Simulation summary

At the r2SCAN+U+rVV10 level, V2O5 in No. 12 shows a formation energy of -2.26 eV/atom. In experiments on V2O5 (Pmmn), the formation enthalpy is -1558 kJ/mol (298 K).